DFT results

crystal & symmetry & theory & unit cell volume [Å³] & number of atoms in the cell \\
\hline
Ta3WRu2 & Imma & PBEsol & 379.0 & 24 \\